r2SCAN predicts that hexagonal AlPtZr in P6̄2m has a vibrational entropy at 50 K of 10.2 J/(mol K), a vibrational entropy at 100 K of 33.3 J/(mol K), a vibrational entropy at 200 K of 72.0 J/(mol K), a vibrational entropy at 298 K of 98.7 J/(mol K), a vibrational entropy at 600 K of 149.1 J/(mol K) and a vibrational entropy at 1000 K of 186.9 J/(mol K).

r2SCAN predicts that rhombohedral RhCdF₆ in R3̄ has a vibrational entropy at 50 K of 27.2 J/(mol K), a vibrational entropy at 100 K of 71.2 J/(mol K), a vibrational entropy at 200 K of 152.0 J/(mol K), a vibrational entropy at 298 K of 214.4 J/(mol K), a vibrational entropy at 600 K of 341.6 J/(mol K) and a vibrational entropy at 1000 K of 440.0 J/(mol K).

Experimentally, SnSe (Pnma) has a standard entropy of 86.2 J/(mol K) (298 K). r2SCAN+rVV10 gives monoclinic SnSe in P2₁/m a vibrational entropy at 50 K of 18.8 J/(mol K), a vibrational entropy at 100 K of 42.8 J/(mol K), a vibrational entropy at 200 K of 73.8 J/(mol K), a vibrational entropy at 298 K of 93.0 J/(mol K), a vibrational entropy at 600 K of 127.4 J/(mol K) and a vibrational entropy at 1000 K of 152.8 J/(mol K).

r2SCAN gives tetragonal HfMnCu₂S₄ in I4̄2m a vibrational entropy at 50 K of 42.4 J/(mol K), a vibrational entropy at 100 K of 102.4 J/(mol K), a vibrational entropy at 200 K of 200.0 J/(mol K), a vibrational entropy at 298 K of 269.6 J/(mol K), a vibrational entropy at 600 K of 402.4 J/(mol K) and a vibrational entropy at 1000 K of 502.4 J/(mol K).

r2SCAN gives cubic ordered Mg₀.₇₅Zn₀.₂₅O in Pm3̄m a vibrational entropy at 50 K of 0.6 J/(mol K), a vibrational entropy at 100 K of 4.4 J/(mol K), a vibrational entropy at 200 K of 18.0 J/(mol K), a vibrational entropy at 298 K of 31.6 J/(mol K), a vibrational entropy at 600 K of 61.8 J/(mol K) and a vibrational entropy at 1000 K of 86.2 J/(mol K).

r2SCAN gives scottyite (Cu₂BaSi₂O₇) a vibrational entropy at 50 K of 19 J/(mol K), a vibrational entropy at 100 K of 64 J/(mol K), a vibrational entropy at 200 K of 152 J/(mol K), a vibrational entropy at 298 K of 228 J/(mol K), a vibrational entropy at 600 K of 396 J/(mol K) and a vibrational entropy at 1000 K of 538 J/(mol K).

r2SCAN predicts that monoclinic Sn₃Ba₂O₈ in C2/m has a vibrational entropy at 50 K of 26 J/(mol K), a vibrational entropy at 100 K of 84 J/(mol K), a vibrational entropy at 200 K of 196 J/(mol K), a vibrational entropy at 298 K of 290 J/(mol K), a vibrational entropy at 600 K of 490 J/(mol K) and a vibrational entropy at 1000 K of 649 J/(mol K).

r2SCAN+U predicts that tetragonal Ni₂MgO₄ in I4₁/amd has a vibrational entropy at 50 K of 2.8 J/(mol K), a vibrational entropy at 100 K of 16.8 J/(mol K), a vibrational entropy at 200 K of 60.9 J/(mol K), a vibrational entropy at 298 K of 105.0 J/(mol K), a vibrational entropy at 600 K of 207.2 J/(mol K) and a vibrational entropy at 1000 K of 291.2 J/(mol K).

r2SCAN+U predicts that tetragonal MoSnInO₆ in P4₂nm has a vibrational entropy at 50 K of 8.1 J/(mol K), a vibrational entropy at 100 K of 36.0 J/(mol K), a vibrational entropy at 200 K of 103.5 J/(mol K), a vibrational entropy at 298 K of 163.8 J/(mol K), a vibrational entropy at 600 K of 297.0 J/(mol K) and a vibrational entropy at 1000 K of 405.9 J/(mol K).

r2SCAN predicts that hexagonal AuScGe in P6₃mc has a vibrational entropy at 50 K of 14.7 J/(mol K), a vibrational entropy at 100 K of 41.4 J/(mol K), a vibrational entropy at 200 K of 83.1 J/(mol K), a vibrational entropy at 298 K of 111.0 J/(mol K), a vibrational entropy at 600 K of 162.0 J/(mol K) and a vibrational entropy at 1000 K of 199.8 J/(mol K).

r2SCAN gives orthorhombic BiAgLa₂S₅ in Pnma a vibrational entropy at 50 K of 53.1 J/(mol K), a vibrational entropy at 100 K of 131.4 J/(mol K), a vibrational entropy at 200 K of 252.9 J/(mol K), a vibrational entropy at 298 K of 335.7 J/(mol K), a vibrational entropy at 600 K of 487.8 J/(mol K) and a vibrational entropy at 1000 K of 601.2 J/(mol K).

Experimentally, TiO2 (phase not stated) has a standard entropy of 50.25 J/(mol K) (298 K). r2SCAN predicts that baddeleyite-type TiO₂ in P2₁/c has a vibrational entropy at 50 K of 0.9 J/(mol K), a vibrational entropy at 100 K of 6.3 J/(mol K), a vibrational entropy at 200 K of 24.6 J/(mol K), a vibrational entropy at 298 K of 43.2 J/(mol K), a vibrational entropy at 600 K of 86.4 J/(mol K) and a vibrational entropy at 1000 K of 122.4 J/(mol K).

r2SCAN gives monoclinic SnZr₂Ca₃N₆ in C2/m a vibrational entropy at 50 K of 10 J/(mol K), a vibrational entropy at 100 K of 49 J/(mol K), a vibrational entropy at 200 K of 148 J/(mol K), a vibrational entropy at 298 K of 234 J/(mol K), a vibrational entropy at 600 K of 419 J/(mol K) and a vibrational entropy at 1000 K of 566 J/(mol K).

r2SCAN gives Mn2CrSe3S in Cm a vibrational entropy at 50 K of 23.1 J/(mol K), a vibrational entropy at 100 K of 78.4 J/(mol K), a vibrational entropy at 200 K of 171.5 J/(mol K), a vibrational entropy at 298 K of 234.5 J/(mol K), a vibrational entropy at 600 K of 352.8 J/(mol K) and a vibrational entropy at 1000 K of 441.0 J/(mol K).

r2SCAN+U predicts that DyNi(SO4)(OH)3 in Pnma has a vibrational entropy at 50 K of 16 J/(mol K), a vibrational entropy at 100 K of 52 J/(mol K), a vibrational entropy at 200 K of 127 J/(mol K), a vibrational entropy at 298 K of 195 J/(mol K), a vibrational entropy at 600 K of 355 J/(mol K) and a vibrational entropy at 1000 K of 494 J/(mol K).

r2SCAN gives γ-CuTi in P4/nmm a vibrational entropy at 50 K of 3.8 J/(mol K), a vibrational entropy at 100 K of 16.6 J/(mol K), a vibrational entropy at 200 K of 41.4 J/(mol K), a vibrational entropy at 298 K of 59.0 J/(mol K), a vibrational entropy at 600 K of 92.4 J/(mol K) and a vibrational entropy at 1000 K of 117.6 J/(mol K).

r2SCAN+U predicts that triclinic SrMgCrP₂O₈ in P1̄ has a vibrational entropy at 50 K of 13 J/(mol K), a vibrational entropy at 100 K of 53 J/(mol K), a vibrational entropy at 200 K of 144 J/(mol K), a vibrational entropy at 298 K of 222 J/(mol K), a vibrational entropy at 600 K of 399 J/(mol K) and a vibrational entropy at 1000 K of 551 J/(mol K).

r2SCAN gives orthorhombic Pd₅Fe in Cmmm a vibrational entropy at 50 K of 19.8 J/(mol K), a vibrational entropy at 100 K of 72.0 J/(mol K), a vibrational entropy at 200 K of 156.6 J/(mol K), a vibrational entropy at 298 K of 212.4 J/(mol K), a vibrational entropy at 600 K of 314.4 J/(mol K) and a vibrational entropy at 1000 K of 390.6 J/(mol K).

r2SCAN+U predicts that jarosite-type RbFe₃Se₂O₁₄H₆ has a vibrational entropy at 50 K of 31 J/(mol K), a vibrational entropy at 100 K of 112 J/(mol K), a vibrational entropy at 200 K of 283 J/(mol K), a vibrational entropy at 298 K of 434 J/(mol K), a vibrational entropy at 600 K of 770 J/(mol K) and a vibrational entropy at 1000 K of 1056 J/(mol K).

r2SCAN predicts that monoclinic Cr₂CaSe₄ in P2/m has a vibrational entropy at 50 K of 19.6 J/(mol K), a vibrational entropy at 100 K of 72.1 J/(mol K), a vibrational entropy at 200 K of 164.5 J/(mol K), a vibrational entropy at 298 K of 228.2 J/(mol K), a vibrational entropy at 600 K of 345.8 J/(mol K) and a vibrational entropy at 1000 K of 434.0 J/(mol K).

r2SCAN predicts that monoclinic OsPr₂LiO₆ in P2₁/c has a vibrational entropy at 50 K of 16 J/(mol K), a vibrational entropy at 100 K of 55 J/(mol K), a vibrational entropy at 200 K of 139 J/(mol K), a vibrational entropy at 298 K of 210 J/(mol K), a vibrational entropy at 600 K of 363 J/(mol K) and a vibrational entropy at 1000 K of 485 J/(mol K).

r2SCAN predicts that alpha-W₂ErKO₈ has a vibrational entropy at 50 K of 20 J/(mol K), a vibrational entropy at 100 K of 72 J/(mol K), a vibrational entropy at 200 K of 172 J/(mol K), a vibrational entropy at 298 K of 253 J/(mol K), a vibrational entropy at 600 K of 431 J/(mol K) and a vibrational entropy at 1000 K of 575 J/(mol K).

r2SCAN+rVV10 gives orthorhombic Ca₂SiSe₄ in Ama2 a vibrational entropy at 50 K of 35.0 J/(mol K), a vibrational entropy at 100 K of 95.2 J/(mol K), a vibrational entropy at 200 K of 186.9 J/(mol K), a vibrational entropy at 298 K of 249.2 J/(mol K), a vibrational entropy at 600 K of 366.1 J/(mol K) and a vibrational entropy at 1000 K of 453.6 J/(mol K).

r2SCAN predicts that CaZnGe2N4 in I-4 has a vibrational entropy at 50 K of 8.8 J/(mol K), a vibrational entropy at 100 K of 35.2 J/(mol K), a vibrational entropy at 200 K of 94.4 J/(mol K), a vibrational entropy at 298 K of 145.6 J/(mol K), a vibrational entropy at 600 K of 261.6 J/(mol K) and a vibrational entropy at 1000 K of 358.4 J/(mol K).

r2SCAN gives Ca4N2S in Cmcm a vibrational entropy at 50 K of 8.4 J/(mol K), a vibrational entropy at 100 K of 41.3 J/(mol K), a vibrational entropy at 200 K of 115.5 J/(mol K), a vibrational entropy at 298 K of 172.9 J/(mol K), a vibrational entropy at 600 K of 286.3 J/(mol K) and a vibrational entropy at 1000 K of 373.8 J/(mol K).

r2SCAN predicts that trigonal ZnMgSeS in P3m1 has a vibrational entropy at 50 K of 13.6 J/(mol K), a vibrational entropy at 100 K of 40.4 J/(mol K), a vibrational entropy at 200 K of 88.8 J/(mol K), a vibrational entropy at 298 K of 123.6 J/(mol K), a vibrational entropy at 600 K of 189.6 J/(mol K) and a vibrational entropy at 1000 K of 240.0 J/(mol K).

r2SCAN gives BeSnN2 in I-42d a vibrational entropy at 50 K of 2.8 J/(mol K), a vibrational entropy at 100 K of 11.6 J/(mol K), a vibrational entropy at 200 K of 32.8 J/(mol K), a vibrational entropy at 298 K of 54.8 J/(mol K), a vibrational entropy at 600 K of 109.2 J/(mol K) and a vibrational entropy at 1000 K of 156.8 J/(mol K).

r2SCAN gives tetragonal BeMgS₂ in I4̄2d a vibrational entropy at 50 K of 4.0 J/(mol K), a vibrational entropy at 100 K of 17.6 J/(mol K), a vibrational entropy at 200 K of 51.6 J/(mol K), a vibrational entropy at 298 K of 80.8 J/(mol K), a vibrational entropy at 600 K of 142.8 J/(mol K) and a vibrational entropy at 1000 K of 192.0 J/(mol K).

r2SCAN+U gives monoclinic BaNiS₂O₈ in C2/m a vibrational entropy at 50 K of 23 J/(mol K), a vibrational entropy at 100 K of 72 J/(mol K), a vibrational entropy at 200 K of 160 J/(mol K), a vibrational entropy at 298 K of 232 J/(mol K), a vibrational entropy at 600 K of 391 J/(mol K) and a vibrational entropy at 1000 K of 530 J/(mol K).

r2SCAN+rVV10 gives orthorhombic ordered Mg₀.₅Zn₀.₅Se in Pmn2₁ a vibrational entropy at 50 K of 9.2 J/(mol K), a vibrational entropy at 100 K of 25.0 J/(mol K), a vibrational entropy at 200 K of 51.0 J/(mol K), a vibrational entropy at 298 K of 68.8 J/(mol K), a vibrational entropy at 600 K of 102.4 J/(mol K) and a vibrational entropy at 1000 K of 127.6 J/(mol K).

r2SCAN predicts that La2SiO4(CO3) in P-1 has a vibrational entropy at 50 K of 15 J/(mol K), a vibrational entropy at 100 K of 56 J/(mol K), a vibrational entropy at 200 K of 139 J/(mol K), a vibrational entropy at 298 K of 206 J/(mol K), a vibrational entropy at 600 K of 355 J/(mol K) and a vibrational entropy at 1000 K of 483 J/(mol K).

r2SCAN predicts that orthorhombic PtBaH₄ in Immm has a vibrational entropy at 50 K of 23.4 J/(mol K), a vibrational entropy at 100 K of 52.2 J/(mol K), a vibrational entropy at 200 K of 89.4 J/(mol K), a vibrational entropy at 298 K of 117.0 J/(mol K), a vibrational entropy at 600 K of 181.8 J/(mol K) and a vibrational entropy at 1000 K of 243.0 J/(mol K).